r²SCAN gives Ti$_3$Mn$_2$Fe in P4/mmm (+1.5% equibiaxial strain in (001)) (remark: doubtful) a DOS within ~0.2 eV of E$_F$ of 0.832 states/eV per atom, a spin polarization P close to the Fermi level of -48.91 %, a maximum spin magnetic moment on a single atom of 2.245 Bohr magnetons, an energy relative to the unstrained structure of 4.114 meV atom⁻¹ and a half-trace of the in-plane stress tensor (compression negative) of 2.697 GPa. HSE06 predicts that the (010) surface of TiAlV2C4 in C2/m (7.4 Å film) has a DOS within ~0.2 eV of E$_F$ of 0.243 states/eV per atom. GGA-PBEsol gives CMo2 in P-3m1 (-1.5% biaxial strain in the (10-10) plane) a DOS within ~0.2 eV of E$_F$ of 0.455 states/eV per atom, a mean Fermi velocity ⟨v$_F$⟩ of 6.554 10⁵ m/s, an energy relative to the unstrained structure of 10.24 meV atom⁻¹ and a half-trace of the in-plane stress tensor (compression negative) of -9.169 GPa. r²SCAN gives VWCN in Pmn2$_1$ (keeping the NbWCN lattice) a DOS within ~0.2 eV of E$_F$ of 0.122 states/eV per atom. LDA gives TiTaCu in P4/nmm (keeping the TiWCu lattice) a DOS within ~0.2 eV of E$_F$ of 0.886 states/eV per atom. BEEF-vdW predicts that Rh$_2$Ag$_3$ in R-3m (under an applied pressure of 4 GPa) has a DOS within ~0.2 eV of E$_F$ of 1.016 states/eV per atom. GGA-PBEsol gives Au$_2$InSn$_4$ in R-3m (remark: doubtful) a DOS within ~0.2 eV of E$_F$ of 0.416 states/eV per atom. HSE06 predicts that Au$_6$In in R-3 has a DOS within ~0.2 eV of E$_F$ of 0.252 states/eV per atom.